When YScN₂ (P4/mmm) is calculated with MACE-MPA-0 (machine-learned potential), the cell volume (Z = 1) is 53.15 Å³.